Computed values

When Cs4Y2O4(O2) (#12) is calculated with DFT-r2SCAN, the convex hull distance ΔE_hull is 72 meV/atom, the energy of cohesion is 4.57 eV per atom and the density is 5.19 g/cm3.
When hauerite (MnS2) (Pa-3) is calculated with DFT-r2SCAN, the convex hull distance ΔE_hull is 64 meV/atom, the energy of cohesion is 3.76 eV per atom and the density is 3.56 g/cm3. In experiments on MnS2 (Pa-3), the density is 3.46 g/cm³ (hauerite, specific gravity).
When Li4ZnSe3 (#9) is calculated with DFT-r2SCAN, the convex hull distance ΔE_hull is 56 meV/atom, the energy of cohesion is 3.15 eV per atom and the density is 3.45 g/cm3.
When Mg2MnN2 (C2/m) is calculated with DFT-r2SCAN, the convex hull distance ΔE_hull is 64 meV/atom, the energy of cohesion is 3.99 eV per atom and the density is 3.69 g/cm3.